First-principles data

SrZn2GeSi in I4mm by r2SCAN meta-GGA => electric field gradient (EFG) V_zz at silicon nuclei 2.53 ×10²¹ V/m², quadrupole asymmetry parameter for silicon 0.00
Pa2Os3Si in R-3m by r2SCAN meta-GGA => electric field gradient (EFG) V_zz at silicon nuclei -1.90 ×10²¹ V/m², quadrupole asymmetry parameter for silicon 0.00
Y2MnInC in P4/mmm by r2SCAN meta-GGA => electric field gradient (EFG) V_zz at indium nuclei -2.79 ×10²¹ V/m², quadrupole asymmetry parameter for indium 0.00, size of the In NMR quadrupolar coupling C_Q 52.2 MHz, highest pure quadrupole resonance frequency of indium 8.69 MHz, electric field gradient (EFG) V_zz at carbon nuclei -0.36 ×10²¹ V/m², quadrupole asymmetry parameter for carbon 0.00
Ti6CoN in P-1 by r2SCAN meta-GGA => electric field gradient (EFG) V_zz at cobalt nuclei 5.28 ×10²¹ V/m², quadrupole asymmetry parameter for cobalt 0.29, size of the Co NMR quadrupolar coupling C_Q 53.6 MHz, highest pure quadrupole resonance frequency of cobalt 11.4 MHz, electric field gradient (EFG) V_zz at nitrogen nuclei -1.13 ×10²¹ V/m², quadrupole asymmetry parameter for nitrogen 0.87
Ni8ZnSi2 in Immm by r2SCAN meta-GGA => electric field gradient (EFG) V_zz at zinc nuclei 0.51 ×10²¹ V/m², quadrupole asymmetry parameter for zinc 0.76, size of the Zn NMR quadrupolar coupling C_Q 1.51 MHz, highest pure quadrupole resonance frequency of zinc 0.416 MHz, electric field gradient (EFG) V_zz at silicon nuclei -1.03 ×10²¹ V/m², quadrupole asymmetry parameter for silicon 0.54
NiPTe in Pmn2_1 by r2SCAN meta-GGA => electric field gradient (EFG) V_zz at phosphorus nuclei 7.17 ×10²¹ V/m², quadrupole asymmetry parameter for phosphorus 0.11, electric field gradient (EFG) V_zz at nickel nuclei 2.41 ×10²¹ V/m², quadrupole asymmetry parameter for nickel 0.22, size of the Ni NMR quadrupolar coupling C_Q 9.46 MHz, highest pure quadrupole resonance frequency of nickel 4.77 MHz
C14H22N2NiO4S4 in P-1 by r2SCAN+rVV10 => electric field gradient (EFG) V_zz at nitrogen nuclei -2.36 ×10²¹ V/m², quadrupole asymmetry parameter for nitrogen 0.66, size of the N NMR quadrupolar coupling C_Q 1.17 MHz, highest pure quadrupole resonance frequency of nitrogen 1.07 MHz, electric field gradient (EFG) V_zz at nickel nuclei -12.3 ×10²¹ V/m², quadrupole asymmetry parameter for nickel 0.05
Na3Sc3ZrTe8 in R-3m by r2SCAN+rVV10 => electric field gradient (EFG) V_zz at sodium nuclei -0.104 ×10²¹ V/m², quadrupole asymmetry parameter for sodium 0.71, size of the Na NMR quadrupolar coupling C_Q 0.263 MHz, highest pure quadrupole resonance frequency of sodium 0.142 MHz, electric field gradient (EFG) V_zz at scandium nuclei -0.70 ×10²¹ V/m², quadrupole asymmetry parameter for scandium 0.45